{"formula": "Fr6H2BrCl3", "sg": "Cm", "case": "+3% isotropic strain within the (100) plane", "xc": "r²SCAN", "lattice constant a [Å]": 25.21, "length of lattice vector b [Å]": 5.090, "length of lattice vector c [Å]": 8.822, "crystal density [g/cm^3]": 4.779, "average nearest-neighbor distance ⟨dNN⟩ [Å]": 3.480, "shortest bond length from Cl to its first coordination sphere [Å]": 3.565}
{"formula": "Li3Lu3Se5S", "sg": "Cm", "xc": "PET-MAD-S 1.6 (machine-learned potential)", "V/N [Å³ per atom]": 22}
{"formula": "Na2MnCo2", "sg": "Immm", "xc": "r²SCAN", "formation energy [eV per atom]": 0.6}
{"formula": "La2Mn2O3Te2", "sg": "I4/mmm", "case": "-0.8% biaxial strain in the (100) plane", "xc": "r²SCAN", "remark": "without LO-TO splitting", "ω_max(Γ) [1/cm]": 436}
{"formula": "ZrCuAl5", "sg": "P4/mmm", "xc": "r²SCAN", "shear modulus G [GPa]": 49.0, "E [GPa]": 127, "Poisson's ratio": 0.29, "crystal density [g/cm^3]": 4.14, "incompressibility K [GPa]": 101, "universal elastic anisotropy (AU)": 0.87}
{"formula": "6H-perovskite Ba3BiRu2O9", "case": "(001) surface plane, terminated by a half-occupied layer of Bi over O", "xc": "r²SCAN", "vertical relaxation of surface bismuth (negative towards the centre of the slab) [Å]": -0.12}
{"formula": "Mg5I2O12", "sg": "P1", "xc": "r²SCAN shifted to the HSE06 gap", "static index of refraction (electronic only)": 1.80, "ion-clamped dielectric constant": 3.25, "refractive index n (λ = 589 nm)": 1.83, "long-wavelength birefringence": 0.031, "birefringence Δn at 589 nm": 0.033, "Vd": 44}
{"formula": "Y6SiTe5", "sg": "C2/m", "xc": "r²SCAN+rVV10", "reflectance (λ = 450 nm) [%]": 26, "reflectance (λ = 550 nm) [%]": 26, "reflectance (λ = 633 nm) [%]": 23, "reflectance (λ = 650 nm) [%]": 21}
{"formula": "Mg8AuZn2", "sg": "C2/m", "xc": "r²SCAN", "real permittivity ε′ at 633 nm": -28, "absorptive part ε2 of the complex permittivity for 633 nm light": 21}
{"formula": "C18H6Ca3O12", "sg": "R-3", "case": "(10-14) surface plane, terminated by O (out of CaO) over HCO (out of H2C4O), a half-occupied layer of C4O2, HC3 (out of H2C4O), Ca (out of CaO) and 2 C", "xc": "r²SCAN+rVV10", "vertical relaxation of surface oxygen (negative towards the centre of the slab) [Å]": -0.53}
{"formula": "C9H7BrCuN3O2", "sg": "P-1", "xc": "r²SCAN+rVV10", "dE_g/dP [meV/GPa]": -59.6, "calculated bandgap volume deformation potential αV [eV]": 0.97, "calculated change in the smallest direct energy gap per unit volumetric strain [eV]": 0.97, "incompressibility K [GPa]": 16.2}
{"formula": "YScO4", "sg": "Cm", "case": "+1% isotropic strain within the (010) plane", "xc": "SOGGA", "calculated direct gap Eg,dir [eV]": 3.422}